First-principles data

r2SCAN gives Ag2AuIn4Pb2 in I4/mmm, tetragonal a calculated density of 9.31 g/cm^3, a decomposition energy (negative if stable) of 45 meV per atom and a DOS at the Fermi level of 0.41 per eV per atom.
rev-vdW-DF2 gives 2H-MoTe2 in P63/mmc a calculated density of 7.66 g/cm^3 and a decomposition energy (negative if stable) of -77 meV per atom. In the lab, MoTe2 (P63/mmc) shows a density of 7.7 g/cm³ (hexagonal, 298 K).
PBEsol gives NbWMo2 in Fm-3m a calculated density of 12.27 g/cm^3, a mean nearest-neighbor separation of 2.741 Å, a cell parameter a of 6.331 Å and an average distance from the Nb site to its 8 nearest neighbors of 2.741 Å.
r2SCAN predicts that Cu2O3Zn in I-4m2, tetragonal has a calculated density of 5.98 g/cm^3, a decomposition energy (negative if stable) of 45 meV per atom and a cohesive energy of the solid of 3.98 eV atom⁻¹.
r2SCAN predicts that Cl3OsSc3 in P21/m, monoclinic has a calculated density of 4.50 g/cm^3, a decomposition energy (negative if stable) of 62 meV per atom, a cohesive energy of the solid of 5.03 eV atom⁻¹ and a DOS at the Fermi level of 0.32 per eV per atom.
r2SCAN predicts that Ca5HP3 in P63/mcm, hexagonal has a calculated density of 2.53 g/cm^3, a decomposition energy (negative if stable) of -56 meV per atom and a cohesive energy of the solid of 3.81 eV atom⁻¹.
r2SCAN+rVV10 gives Cl6CoRb2Tl in Fm-3m, cubic (non-spin-polarized) a calculated density of 3.94 g/cm^3 and a cohesive energy of the solid of 3.24 eV atom⁻¹.
r2SCAN+U gives GaCr(HF2)F5 in Pc a calculated density of 3.67 g/cm^3 and a decomposition energy (negative if stable) of 21 meV per atom.
r2SCAN gives α-H2Mg a calculated density of 1.45 g/cm^3, a decomposition energy (negative if stable) of -265 meV per atom and a cohesive energy of the solid of 2.39 eV atom⁻¹. As measured, it has a density of 1.45 g/cm³ and a cohesive energy of 2.27 eV per atom.
r2SCAN gives H3Mo4 in P3m1, trigonal a calculated density of 9.42 g/cm^3, a decomposition energy (negative if stable) of 108 meV per atom, a cohesive energy of the solid of 4.11 eV atom⁻¹ and a DOS at the Fermi level of 0.62 per eV per atom.
r2SCAN+D4 gives YBr3 in C2/m a calculated density of 3.84 g/cm^3. As measured, YBr3 (FeCl3 type, R-3) has a density of 3.95 g/cm³.
r2SCAN+rVV10 predicts that LaRuRhSi2 in I-4m2 has a calculated density of 7.55 g/cm^3, a decomposition energy (negative if stable) of -11 meV per atom, a cohesive energy of the solid of 6.33 eV atom⁻¹ and a DOS at the Fermi level of 0.46 per eV per atom.
r2SCAN predicts that Ga5Ni in I4/mcm, tetragonal has a calculated density of 7.16 g/cm^3, a cohesive energy of the solid of 3.29 eV atom⁻¹ and a DOS at the Fermi level of 0.21 per eV per atom.
PBE gives CaNiC2 in Cc a calculated density of 4.00 g/cm^3, a decomposition energy (negative if stable) of 7 meV per atom, a cohesive energy of the solid of 5.77 eV atom⁻¹ and a DOS at the Fermi level of 0.04 per eV per atom.
r2SCAN predicts that Mo2NiC2 in I4/mmm has a calculated density of 8.38 g/cm^3, a decomposition energy (negative if stable) of 166 meV per atom, a cohesive energy of the solid of 6.19 eV atom⁻¹ and a DOS at the Fermi level of 0.67 per eV per atom.
r2SCAN gives PdS6Ta2 in C2/m, monoclinic a calculated density of 6.48 g/cm^3, a decomposition energy (negative if stable) of 47 meV per atom and a cohesive energy of the solid of 5.10 eV atom⁻¹.